Calculated properties

crystal, space group, functional, remark, result
N2SeTi2, P-3m1, r²SCAN, -, unit cell volume (Z = 1) 64.18 Å³
monoclinic copper monoxide, C2/c, r²SCANh, it relaxed far from the starting structure, conventional cell volume (8 atoms) 85.20 Å³
AgI, F-43m, r²SCANh, -, cell volume V (8 atoms) 286.1 Å³
tantalum(IV) telluride (TaTe2), Pa-3, r²SCAN+rVV10, -, unit cell volume 319.5 Å³; number of atoms in the cell 12
Ga4MgO8Zn, R3m, r²SCAN+D3(BJ)-ATM, -, unit-cell volume (hexagonal axes) 426.6 Å³; number of formula units Z 3; volume per atom 10.16 Å³
rock-salt argentous fluoride, -, PBEsol, -, volume of the unit cell (8 atoms) 116.1 Å³
La4Ni3Zn, Pmm2, r²SCAN, -, unit cell volume 191.8 Å³; number of atoms in the cell 8
Au2GaSb2, Cmc21, HSEsol, -, unit cell volume (Z = 4) 462.6 Å³
AlGa4Sb5, Cm, PET-MAD-S 1.6 (machine-learned potential), -, unit cell volume (20 atoms) 580.6 Å³
Cu6TaO8Cl, Fm-3m, r²SCAN+U+rVV10, -, cell volume V (64 atoms) 753.3 Å³; volume per atom 11.77 Å³
NbTe4W, P-6m2, rVV10, -, volume of the unit cell (Z = 1) 164.2 Å³
Al2Ti, Fd-3m, r²SCAN, -, unit cell volume (24 atoms) 380.4 Å³; volume per atom 15.85 Å³
Ag5SbPON, P1, r²SCAN+rVV10, -, unit-cell volume (Z = 8) 1214 Å³
Ge15Si, P3m1, GFN1-xTB (tight binding), -, conventional cell volume (16 atoms) 387.5 Å³; volume per atom 24.22 Å³
GeN2Sc3, P6_3/mmc, r²SCAN+rVV10, -, cell volume V 166.6 Å³; number of atoms in the cell 12
Mo3Ag4Cu, P2/m, r²SCAN, -, cell volume V 127.7 Å³; number of atoms in the cell 8; volume per atom 15.96 Å³